[r2SCAN] interstitial Cu at the interface between SiO2 and Si(001), modelled as graded, areal density 1.69 × 10¹⁴ cm⁻² (remark: an idealized interface; this method failed its lab check): interfacial segregation energy (Si bulk reference) = 0.01 eV
[r2SCAN] orthorhombic Cu4Si4Tb3 (Immm): C44 = 69.0 GPa, C55 = 83.1 GPa, C66 = 99.4 GPa
[r2SCAN] rhombohedral CCr2Pd (R3m): magnetic ordering temperature in the mean-field approximation = 894 K, Weiss temperature θ_W = -672 K, spin-wave bandwidth = 272 meV
[r2SCAN+rVV10 with HSE06 band edges] triclinic C17H17ClN2O3 (P-1), F-on-O substitution (F_{O}), 2i site at (0.21, 0.91, 0.35): number of unpaired spins in charge state +1 = 0.00, number of unpaired spins in charge state 0 = 1, number of unpaired spins in charge state -1 = 0.00
[PBEsol] L12 CrNi3 (Pm-3m), Mn-on-Cr substitution (Mn_{Cr}), 1 in every 8 substituted: DOS near E_F (about ±0.4 eV) = 1.162 states/eV per atom, spin polarization near the Fermi level = 61.20 %, total spin magnetic moment of the cell = 17.96 μ_B, maximum local spin moment = 3.269 μ_B
[r2SCAN+rVV10 with HSE06 band edges] Fd-3m LaNi2(100) on P-3m1 SrZn2As2(0001) (remark: this method failed a lab check: a barrier's change between two metals on one substrate): barrier height Φ_Bn = 0.70 eV, barrier height Φ_Bp = 0.39 eV
[r2SCAN] tetragonal Al2GeN4Zn (I-42m): r2SCAN-BTE κ_l ∥ a at 300 K = 82.09 W/m-K, b-axis κ_l at T = 300 K obtained by solving the BTE with the r²SCAN functional = 82.09 W/m-K, κ_ph ∥ c (300 K, BTE, r2SCAN) = 73.65 W/m-K, phonon mean-free-path at a normalised accumulated thermal conductivity of 0.5 at 300 K (Peierls–Boltzmann equation, r²SCAN) = 334.7 nm, directionally averaged lattice thermal conductivity κ_l at 300 K for a monoisotopic composition (Peierls–Boltzmann equation, r2SCAN) = 86.87 W/m-K, relative weight of four-phonon processes in the scattering of heat-conducting phonons at 300 K (r2SCAN Boltzmann transport) = 2.5 %
[optPBE-vdW] Co4Pd (R-3m), (10-11) surface, 6.6 Å film: E_vac − E_F = 4.85 eV
[r2SCAN+rVV10] monoclinic C6H12N2S2 (P2_1/c): maximum phonon wavenumber = 3351 1/cm, highest longitudinal-optic mode frequency at the Brillouin zone centre = 3351 1/cm, first moment of the normalized phonon density of states = 1242 1/cm, Debye temperature from the mean phonon frequency = 2382 K, width of the widest forbidden frequency range between phonon bands = 1483 1/cm, zero-point energy = 231.0 meV/atom
[HSE06] Cs3NbTeS3 (Pm): calculated energy band gap = 2.59 eV
[HSE06] hexagonal FeGaNd3Se7 (P6_3), (11-20) facet, top layer Nd, then Nd and Se, from the bulk band edges (remark: 4f levels left out): surface ionization potential = 4.53 eV
[r2SCAN] a-Al2O3 with a Sr metal gate (remark: a learned potential made the glass): workfunction of the detached gate metal = 2.54 eV
[r2SCAN] YIr5Si2 (Immm): maximum ρλ over the transport axes = 15.1 ×10⁻¹⁶ Ω m²
[SCAN] trigonal Al3InN6Sc2 (P-3m1) (remark: doubtful: it includes the strain energy of another functional's geometry): E_f = -1.34 eV/atom
[r2SCAN] Ag2MnGeS4 (I-4): rms displacement of Ag along c at 298 K = 0.189 Å, r.m.s. amplitude of thermal vibration of Ag transverse to the c-axis at T = 298 K = 0.181 Å, rms displacement of Mn along c at 298 K = 0.126 Å, r.m.s. amplitude of thermal vibration of Mn transverse to the c-axis at T = 298 K = 0.133 Å, rms displacement of Ge along c at 298 K = 0.106 Å, r.m.s. amplitude of thermal vibration of Ge transverse to the c-axis at T = 298 K = 0.105 Å
[r2SCAN] tetragonal GaHfZr2 (P4/mmm): Fermi-level DOS including spin-orbit effects = 0.72 per eV per atom